According to r2SCAN, PdNi3Y2Si4 [P-4m2] has an unscreened Drude plasma frequency ħω_p of 4.94 eV, a minimum principal-axis bare plasma energy ħω_p,min of 4.18 eV, an energy of the lowest plasmon mode of 17.38 eV, a localized surface plasmon resonance quality factor −ε1/ε2 at 633 nm of 0.14, a solar absorptance αs (opaque) of 43 % and a visible light transmission (VLT) through a 10 nm film of 35 %.
At the r2SCAN level, Ga6RuSr [P4/mmm] shows an unscreened Drude plasma frequency ħω_p of 4.89 eV, a minimum principal-axis bare plasma energy ħω_p,min of 4.36 eV, an energy of the lowest plasmon mode of 13.84 eV, a localized surface plasmon resonance quality factor −ε1/ε2 at 633 nm of 0.55, a solar absorptance αs (opaque) of 36 % and a visible light transmission (VLT) through a 10 nm film of 30 %.
According to r2SCAN, Ga3PtMg4 [Pmm2] has an unscreened Drude plasma frequency ħω_p of 5.85 eV, a minimum principal-axis bare plasma energy ħω_p,min of 3.55 eV, an energy of the lowest plasmon mode of 13.22 eV, a localized surface plasmon resonance quality factor −ε1/ε2 at 633 nm of 0.26, a solar absorptance αs (opaque) of 28 % and a visible light transmission (VLT) through a 10 nm film of 16 %.
According to r2SCAN, Ga4NbMg2 [I4/mmm] has an unscreened Drude plasma frequency ħω_p of 5.30 eV, a minimum principal-axis bare plasma energy ħω_p,min of 4.73 eV, an energy of the lowest plasmon mode of 14.54 eV, a solar absorptance αs (opaque) of 42 %, a visible light transmission (VLT) through a 10 nm film of 27 % and a spectral width of the indefinite-permittivity range of 0.00 eV.
At the r2SCAN level, SnInLaGe [Pmmm] shows an unscreened Drude plasma frequency ħω_p of 6.83 eV, a minimum principal-axis bare plasma energy ħω_p,min of 6.44 eV, an energy of the lowest plasmon mode of 13.47 eV, a localized surface plasmon resonance quality factor −ε1/ε2 at 633 nm of 0.79, a solar absorptance αs (opaque) of 26 % and a visible light transmission (VLT) through a 10 nm film of 23 %.
According to r2SCAN, ZnCu2Ti [Fm-3m] has an unscreened Drude plasma frequency ħω_p of 4.28 eV, an energy of the lowest plasmon mode of 14.67 eV, a solar absorptance αs (opaque) of 48 %, a visible light transmission (VLT) through a 10 nm film of 35 % and an average interband ε₂ between 800 and 2500 nm of 28.
At the r2SCAN level, Y5Ru2Rh [I4/mcm] shows an unscreened Drude plasma frequency ħω_p of 1.93 eV, a minimum principal-axis bare plasma energy ħω_p,min of 1.86 eV, an energy of the lowest plasmon mode of 10.56 eV, a solar absorptance αs (opaque) of 42 %, a visible light transmission (VLT) through a 10 nm film of 21 % and a spectral width of the indefinite-permittivity range of 0.00 eV.
At the r2SCAN level, ZnRhNi2N [P4/mmm] shows an unscreened Drude plasma frequency ħω_p of 4.37 eV, a minimum principal-axis bare plasma energy ħω_p,min of 4.16 eV, an energy of the lowest plasmon mode of 7.98 eV, a localized surface plasmon resonance quality factor −ε1/ε2 at 633 nm of 0.06, a solar absorptance αs (opaque) of 47 % and a visible light transmission (VLT) through a 10 nm film of 37 %.
According to r2SCAN, PdMoZr6 [I4/mmm] has an unscreened Drude plasma frequency ħω_p of 3.70 eV, a minimum principal-axis bare plasma energy ħω_p,min of 3.02 eV, an energy of the lowest plasmon mode of 15.79 eV, a localized surface plasmon resonance quality factor −ε1/ε2 at 633 nm of 0.16, a solar absorptance αs (opaque) of 36 % and a visible light transmission (VLT) through a 10 nm film of 18 %.
At the r2SCAN level, Cu7Ga [Fm-3m] shows an unscreened Drude plasma frequency ħω_p of 7.77 eV, an energy of the lowest plasmon mode of 11.06 eV, a localized surface plasmon resonance quality factor −ε1/ε2 at 633 nm of 1.7, a solar absorptance αs (opaque) of 21 %, a visible light transmission (VLT) through a 10 nm film of 40 % and an average interband ε₂ between 800 and 2500 nm of 30.
At the r2SCAN level, TiNi7Sb2As2 [I4/mmm] shows an unscreened Drude plasma frequency ħω_p of 4.25 eV, a minimum principal-axis bare plasma energy ħω_p,min of 1.62 eV, an energy of the lowest plasmon mode of 16.85 eV, a localized surface plasmon resonance quality factor −ε1/ε2 at 633 nm of 0.41, a solar absorptance αs (opaque) of 36 % and a visible light transmission (VLT) through a 10 nm film of 22 %.
According to r2SCAN, CuSrOSe [P6_3mc] has an unscreened Drude plasma frequency ħω_p of 2.66 eV, a minimum principal-axis bare plasma energy ħω_p,min of 0.95 eV, an energy of the lowest plasmon mode of 2.25 eV, an energy width of the transparent range above the plasmon of 1.80 eV, a localized surface plasmon resonance quality factor −ε1/ε2 at 633 nm of 0.06 and a solar absorptance αs (opaque) of 65 %.
According to r2SCAN, AuAgPt2Mg4 [R-3m] has an unscreened Drude plasma frequency ħω_p of 7.26 eV, a minimum principal-axis bare plasma energy ħω_p,min of 7.17 eV, an energy of the lowest plasmon mode of 14.33 eV, a localized surface plasmon resonance quality factor −ε1/ε2 at 633 nm of 1.0, a solar absorptance αs (opaque) of 20 % and a visible light transmission (VLT) through a 10 nm film of 27 %.
According to r2SCAN, AlZnCa [Pnma] has an unscreened Drude plasma frequency ħω_p of 3.87 eV, a minimum principal-axis bare plasma energy ħω_p,min of 3.09 eV, an energy of the lowest plasmon mode of 12.42 eV, a localized surface plasmon resonance quality factor −ε1/ε2 at 633 nm of 0.13, a solar absorptance αs (opaque) of 39 % and a visible light transmission (VLT) through a 10 nm film of 20 %.
At the r2SCAN level, Mn3SrGe2 [P6_3/mmc] shows an unscreened Drude plasma frequency ħω_p of 3.13 eV, a minimum principal-axis bare plasma energy ħω_p,min of 3.05 eV, an energy of the lowest plasmon mode of 14.01 eV, a solar absorptance αs (opaque) of 56 %, a visible light transmission (VLT) through a 10 nm film of 34 % and a spectral width of the indefinite-permittivity range of 0.00 eV.
According to r2SCAN, GaIn3Ba [Cmcm] has an unscreened Drude plasma frequency ħω_p of 4.03 eV, a minimum principal-axis bare plasma energy ħω_p,min of 2.72 eV, an energy of the lowest plasmon mode of 10.91 eV, a solar absorptance αs (opaque) of 38 %, a visible light transmission (VLT) through a 10 nm film of 15 % and a spectral width of the indefinite-permittivity range of 0.12 eV.
According to r2SCAN, HfZn [Cmcm] has an unscreened Drude plasma frequency ħω_p of 4.69 eV, a minimum principal-axis bare plasma energy ħω_p,min of 3.53 eV, an energy of the lowest plasmon mode of 16.54 eV, a localized surface plasmon resonance quality factor −ε1/ε2 at 633 nm of 0.13, a solar absorptance αs (opaque) of 45 % and a visible light transmission (VLT) through a 10 nm film of 37 %.
According to r2SCAN, Ti3P-type Nb3Si [P42/n] has an unscreened Drude plasma frequency ħω_p of 1.99 eV, an energy of the lowest plasmon mode of 20.55 eV, a solar absorptance αs (opaque) of 39 %, a visible light transmission (VLT) through a 10 nm film of 18 %, a spectral width of the indefinite-permittivity range of 0.00 eV and an average interband ε₂ between 800 and 2500 nm of 54.
According to r2SCAN, VLaON [P4/nmm] has an unscreened Drude plasma frequency ħω_p of 3.27 eV, a minimum principal-axis bare plasma energy ħω_p,min of 0.82 eV, an energy of the lowest plasmon mode of 10.27 eV, a solar absorptance αs (opaque) of 54 % and a spectral width of the indefinite-permittivity range of 0.52 eV.
At the r2SCAN level, Sc4MgGa5 [P4/mmm] shows an unscreened Drude plasma frequency ħω_p of 3.98 eV, a minimum principal-axis bare plasma energy ħω_p,min of 3.09 eV, an energy of the lowest plasmon mode of 14.19 eV, a localized surface plasmon resonance quality factor −ε1/ε2 at 633 nm of 0.15, a solar absorptance αs (opaque) of 38 % and a visible light transmission (VLT) through a 10 nm film of 19 %.
At the r2SCAN level, Pd6Sr2P3 [P-62m] shows an unscreened Drude plasma frequency ħω_p of 2.76 eV, a minimum principal-axis bare plasma energy ħω_p,min of 2.50 eV, an energy of the lowest plasmon mode of 13.74 eV, a solar absorptance αs (opaque) of 47 %, a visible light transmission (VLT) through a 10 nm film of 27 % and a spectral width of the indefinite-permittivity range of 0.00 eV.
At the r2SCAN level, V3CP [Pnma] shows an unscreened Drude plasma frequency ħω_p of 2.74 eV, a minimum principal-axis bare plasma energy ħω_p,min of 2.62 eV, an energy of the lowest plasmon mode of 21.90 eV, a localized surface plasmon resonance quality factor −ε1/ε2 at 633 nm of 0.03, a solar absorptance αs (opaque) of 39 % and a visible light transmission (VLT) through a 10 nm film of 19 %.
According to r2SCAN, Zn4Cu2Pd3 [C2/m] has an unscreened Drude plasma frequency ħω_p of 7.32 eV, a minimum principal-axis bare plasma energy ħω_p,min of 6.54 eV, a localized surface plasmon resonance quality factor −ε1/ε2 at 633 nm of 1.4, a solar absorptance αs (opaque) of 25 %, a visible light transmission (VLT) through a 10 nm film of 41 % and a spectral width of the indefinite-permittivity range of 0.00 eV.
According to r2SCAN, ZrMnFeP2 [I-4m2] has an unscreened Drude plasma frequency ħω_p of 3.81 eV, a minimum principal-axis bare plasma energy ħω_p,min of 3.38 eV, an energy of the lowest plasmon mode of 21.49 eV, a solar absorptance αs (opaque) of 49 %, a visible light transmission (VLT) through a 10 nm film of 32 % and a spectral width of the indefinite-permittivity range of 0.00 eV.